With DFT (PBEsol), we obtain for Na2AgTlBr6 in R3 a bulk modulus of 26 GPa.
With r2SCAN meta-GGA, we obtain for monoclinic Au$_{2}$ScO$_{4}$ in C2/c, monoclinic a bulk modulus of 164 GPa.
With r2SCAN meta-GGA, we obtain for L10 MnIr a bulk modulus of 225 GPa.
Calculations on orthorhombic NiRhAl$_{3}$ in Cmcm, orthorhombic with HSE06 hybrid DFT yield a bulk modulus of 164 GPa.
Calculations on rhombohedral PdHf$_{3}$S$_{6}$ in R$\bar{3}$, rhombohedral with r2SCAN meta-GGA yield a bulk modulus of 61 GPa.
Calculations on SrMnSeO6 in P312 with r2SCAN+U yield a bulk modulus of 118 GPa.
Calculations on trigonal gallium dibromide in P$\bar{3}$m1, trigonal with rev-vdW-DF2 yield a bulk modulus of 22 GPa.
Measurements on BN (F-43m) find a bulk modulus of 369 GPa (cubic). With PBEsol, Reuss's bound at 300 K, on the crystal relaxed again in that, we obtain for c-boron nitride a bulk modulus of 372 GPa.